With r2SCAN+rVV10 with HSE06 band edges, we obtain for hexagonal beryllium oxide (10-10)/rock-salt lithium iodide (100) a barrier height for holes going from BeO to LiI of -2.82 eV and a barrier height for electrons going from LiI to BeO of 1.81 eV. With r²SCAN, we obtain for orthorhombic CoPt$_{6}$Zn$_{5}$ [Immm, #71] a density of states at the Fermi energy of 0.29 per eV per atom. Calculations on Ca2Zn2In3 [Cmcm] with r²SCAN yield a plasma frequency of 3.77 eV, an rms electron group velocity at E$_{F}$ of 5.51 ×10⁵ m/s, an interconnect figure of merit ρλ of 20.9 ×10⁻¹⁶ Ω m², a ħω_p,min of 2.78 eV, a plasma frequency along the direction where it is highest of 4.65 eV and a figure of merit ρλ along the optimal transport axis of 14.1 ×10⁻¹⁶ Ω m². Calculations on tetragonal Ca$_{2}$Cu$_{4}$Ga$_{3}$Ge [P-4m2, #115] with r²SCAN yield a lightness (L*) of 88, a CIE a* of 0.00, a colour coordinate b* of 9 and a metric chroma C*$_{ab}$ of 9. Calculations on silicon on the magnesium site (Si$_\text{Mg}$) in beta-NaFeO2-type MgN$_{2}$Si (in the growth that favours it most) with r2SCAN with HSE06 band edges yield a formation energy (E$_{F}$ = E$_{g}$/2) of 1.64 eV. With HSE06 + SOC, we obtain for Al0.5625Ga0.4375As0.625P0.375/Ge on Ge(110) (remark: this method failed a lab check: barrier for electrons) a barrier height for electrons going from Al$_{0.5625}$Ga$_{0.4375}$As$_{0.625}$P$_{0.375}$ to Ge of -0.185 eV. Calculations on Ta7Nb [C2/m] with PET-OMat-S (machine-learned potential) yield a formation enthalpy of 0.00 eV atom⁻¹. With r2SCAN with HSE06 band edges, we obtain for interstitial H in Cu6TaNbSe8 [F-43m] a ZPL of the conduction-band-to-defect transition (initial charge state +1) of 1.36 eV, a relaxation energy E$_{rel}$ (electron capture, initial charge +1) of 0.61 eV, a mean phonon energy of the q → q − 1 electron-capture transition with q = +1 of 35 meV, a S (Huang–Rhys, lower bound) for e⁻ capture at q = +1 of 17.5, a classical activation energy for non-radiative electron capture by a centre of charge +1 of 0.23 eV and a photoluminescence peak energy for radiative recombination of a conduction-band electron with the defect in charge state +1 of 0.75 eV. Calculations on monoclinic B$_{2}$CaO$_{6}$Pb$_{2}$ [C2/m, #12] with HSE yield a calculated energy gap of 3.36 eV. Calculations on Sr3Rh2Zn [R-3c] with r²SCAN yield an ε$_{2}$ at 0.5 eV excluding the intraband (Drude) term of 38, an ε$_{2}$ at 0.75 eV excluding the intraband (Drude) term of 13, an ε$_{2}$ at 1 eV excluding the intraband (Drude) term of 14, an ε$_{2}$ at 1.25 eV excluding the intraband (Drude) term of 13, an ε$_{2}$ at 1.5 eV excluding the intraband (Drude) term of 13 and an ε$_{2}$ at 2 eV excluding the intraband (Drude) term of 11. With GGA-PBEsol, we obtain for trigonal GaN$_{2}$Nb [P3m1, #156] (remark: without LO-TO splitting) a highest-frequency Γ mode without LO–TO splitting of 599 1/cm. With r²SCAN, we obtain for Ca3Ag3Sb2As [P-62m] a solar absorptance of an opaque sample of 58 %, a daylight transmittance of a 10 nm film of 26 %, a width of the hyperbolic region of 0.00 eV and an average interband ε₂ between 800 and 2500 nm of 4.0. With r2SCAN+U, we obtain for orthorhombic H$_{2}$O$_{6}$P$_{2}$RbV [Cmc2$_{1}$, #36] (at 300 K) a frequency below which phonons contribute 50% of κ$_{L}$ in 100 nm grains of 68 1/cm and a frequency below which phonons contribute 90% of κ$_{L}$ in 100 nm grains of 199 1/cm. With GGA-PBEsol, we obtain for tetragonal AgCu$_{2}$PSe$_{4}$ [P-42m, #111] a calculated density of 4.397 g/cc, a mean nearest-neighbour distance of 2.348 Å, a lattice parameter along the a axis of 5.786 Å, a c-axis lattice parameter of 6.562 Å and a mean P-site bond distance (CN = 4) of 2.245 Å. Calculations on monoclinic C$_{16}$H$_{12}$Cl$_{4}$N$_{2}$ [P2$_{1}$/c, #14] with HSE yield a calculated energy gap of 3.00 eV. With r2SCAN+rVV10, we obtain for tetragonal lead chlorofluoride (001)/orthorhombic strontium zirconate (010) a work of separation W$_{sep}$ of 0.69 J/m^2, a shortest interatomic distance across the interface of 2.74 Å and an interface dipole of 0.17 eV. With optB86b-vdW, we obtain for tetragonal Ca$_{2}$MgP$_{3}$Pt$_{7}$ [I-4m2, #119] a DOS within ~0.4 eV of E$_{F}$ of 0.336 states/eV per atom. Calculations on the (100) surface of Cs2CdSn [P42/m] with r2SCAN+rVV10 yield an E$_{surf}$ of 0.32 J/m^2. Calculations on a neutral selenium vacancy (V$_\text{Se}$) in monoclinic CuGaSeTe [Cc, #9] (Se-rich) with r2SCAN+rVV10 yield an unrelaxed defect formation energy of 3.99 eV and a ΔM$_{net}$ of 0.0 Bohr magnetons. With HSE06+D3, we obtain for orthorhombic Br$_{3}$NbO [Aem2, #39] a calculated smallest valence-to-conduction band gap at the same k-point of 3.142 eV and a hole eff. mass (directional harmonic avg.) of 2.782 m0. With r2SCAN+rVV10, we obtain for a-Ge$_{0.59}$Zr$_{0.34}$Ba$_{0.07}$O$_{1.93}$ (remark: a learned potential made the glass) a mass density (ρ) of 4.639 g/cc, an E-modulus of 76.2 GPa, a mean coordination of the cations of 5.24, a mean bond length of 2.030 Å and a formation energy relative to the pure elements of -2.47 eV atom⁻¹. With SCAN+rVV10, we obtain for cubic AlCu$_{4}$Sc [F-43m, #216] a cell volume per atom of 13.3 Å³/atom. Calculations on tetragonal AuBaSr [I4mm, #107] with r2SCAN+rVV10 yield a V$_{zz}$(Ba) of -3.15 ×10²¹ V/m², an asymmetry parameter of the electric field gradient at Ba of 0.00, a Ba quadrupolar coupling magnitude of 18.0 MHz, a highest-frequency Ba NQR line of 8.98 MHz, a V$_{zz}$(Sr) of 1.60 ×10²¹ V/m² and an asymmetry parameter of the electric field gradient at Sr of 0.00. Calculations on Sr2AgGa3Ge4 [P-4m2] with r²SCAN yield an average interband ε₂ between 800 and 2500 nm of 23.